DFT results

Compound	Space group	Case	Method	Remark	Result
MgCuTeF	No. 129	-	HSE06	-	B0 70 GPa
disilver trioxide	No. 43	Tm at the Ag position	r2SCAN with HSE06 band edges	4f levels left out	(+2/+1) thermodynamic transition level above the valence band edge 0.74 eV; (+2/+1) thermodynamic transition level below the conduction band edge 1.01 eV; (+1/0) thermodynamic transition level above the valence band edge 0.96 eV; donor ionization energy (+1/0) 0.79 eV
ordered AlSb0.8As0.2	No. 166	-	PBEsol	without LO-TO splitting	top zone-centre optical mode 274 1/cm
cesium praseodymium sulfate	No. 52	-	r2SCAN	-	effective mass of electrons along the crystallographic a axis 1.7 m_0; electron effective mass me* along the c direction 25 m_0
Zr-Ti-Ir compound ZrTiIr	No. 62	-	r2SCAN	-	ε2^inter(0.5 eV) 52; ε2^inter(0.75 eV) 38; ε2^inter(1 eV) 35; ε2^inter(1.25 eV) 30; ε2^inter(1.5 eV) 24; ε2^inter(2 eV) 22
4H-ZnS	P63mc	interstitial H, in the growth that favours it most	r2SCAN with HSE06 band edges	-	defect formation energy with EF halfway between the VBM and CBM 2.08 eV
Heusler Ni2TiIn (110)	-	spin polarization neglected	r2SCAN	-	surface energy σ 1.65 J m⁻²
scandium disilicide	No. 141	-	r2SCAN	-	ωp 4.8 eV; rms Fermi velocity 0.60 ×10⁶ m/s; DOS at EF summed over both spin channels 0.42 per eV per atom; electron-phonon interaction constant λel-ph 0.50; transport electron-phonon coupling constant 0.53; λtr-weighted median phonon energy 27 meV